DFT results

MACE-MPA-0 (machine-learned potential) run on Cr3GaN (Cmcm) finished: conventional cell volume = 219.7 Å³, number of atoms in the cell = 20
r2SCAN run on Gd2FeTe4 (Fd-3m) finished: unit cell volume = 1911 Å³, number of formula units Z = 8, volume per atom = 34.13 Å³